Simulation summary

When a Zn substitutional on Cu (Zn$_{\mathrm{Cu}}$) in Cu$_{2}$MgSiSeS$_{3}$ (No. 8) (optimal growth conditions for forming the defect) is calculated with r²SCAN with HSE06 band edges, the formation energy with Fermi level at valence band top (charge +1) is -0.22 eV and the formation energy with Fermi level at valence band top (charge -1) is 4.75 eV.
When SrCaZnAs2 (Cmc21) is calculated with r²SCAN and r²SCAN+rVV10, the electronic permittivity is 9.12, the ionic permittivity is 6.88, the refractive index is 3.02, the birefringence is 0.071, the reflectance below the gap is 0.253 and the electronic polarisability is 21.5 Å³ per formula unit.